Na2NpHfS4 (P2/m)
functional: r²SCAN
states at Fermi level with spin-orbit coupling: 0.34 per eV per atom

Ba2Sr2Au (P4/mmm)
functional: r²SCAN
states at Fermi level with spin-orbit coupling: 0.83 per eV per atom

HfTa2Mn3 (P4/mmm)
functional: r²SCAN
states at Fermi level with spin-orbit coupling: 0.55 per eV per atom
cohesive energy with spin-orbit coupling: 5.21 eV/atom

Pd6Au5Ge (Immm)
functional: r²SCAN
states at Fermi level with spin-orbit coupling: 0.27 per eV per atom